Calculated properties

rVV10 gives PtSn₂S₃Se₃ [P3m1, #156] a shear modulus (VRH average) of 21.10 GPa, a Young's modulus E in the Hill approximation of 54.13 GPa, an elastic constant C11 of 121.3 GPa, an elastic constant C12 of 39.84 GPa, an elastic constant C13 of 24.33 GPa and an elastic constant C33 of 34.02 GPa.